First-principles data

r2SCAN run on Ru₃TiB₂ (No. 26) finished: volume of the conventional unit cell (36 atoms) = 404.3 Å³, volume per atom = 11.23 Å³